compound	symmetry	system	functional	result
Cu2MgSiS4	Pmn21	Li interstitial defect (Li_i)	r²SCAN, against HSE06's band edges	defect's donor level, below the conduction-band bottom 0.56 eV; defect's acceptor level, above the valence-band top 2.50 eV; defect's deepest level, from the nearer band edge 0.56 eV
Wadsley–Roth Nb9VO25	-	Zr-on-Nb substitution (Zr_Nb)	r²SCAN, against HSE06's band edges	defect's donor level, below the conduction-band bottom 2.27 eV; defect's deepest level, from the nearer band edge 1.24 eV; dopant acceptor level above the valence-band top 1.24 eV
scheelite-type yttrium orthovanadate	I41/a	Fe-on-vanadium substitution (Fe_V)	r²SCAN, against HSE06's band edges	defect's donor level, below the conduction-band bottom 2.91 eV; defect's acceptor level, above the valence-band top 1.93 eV
cubic lutetium pyrogermanate	-	Ru interstitial defect (Ru_i)	r²SCAN, against HSE06's band edges	defect's donor level, below the conduction-band bottom 1.57 eV; defect's acceptor level, above the valence-band top 4.30 eV; defect's deepest level, from the nearer band edge 1.67 eV
MgZn2WO6	R3	Ni interstitial defect (Ni_i)	r²SCAN, against HSE06's band edges	defect's donor level, below the conduction-band bottom 0.80 eV; defect's deepest level, from the nearer band edge 1.15 eV